Simulation summary

Crystal & Space group & Case & Functional & Result \\
\hline
tetragonal FOPu & P4/nmm & - & r²SCAN+U & Pu-site μ$_{spin}$ magnitude (incl. SOC) 4.24 μ_B \\
monoclinic GeS$_{7}$Sb$_{4}$ & P2$_{1}$/m & substitutional As on the Ge site (As$_{Ge}$) & r²SCAN+rVV10 with HSE06 band edges & ZPL for capture of a valence-band hole (initial charge state -1) 1.23 eV; lattice reorganization energy λ (h⁺ capture, initial q = -1) 0.31 eV; ⟨ħω⟩ (h⁺ capture, initial q = -1) 17 meV; lower limit of the Huang-Rhys parameter for hole capture at q = -1 18.9; classical energy barrier for hole capture by multiphonon emission at charge -1 0.67 eV; free-to-bound emission peak (radiative hole capture, initial q = -1) 0.92 eV \\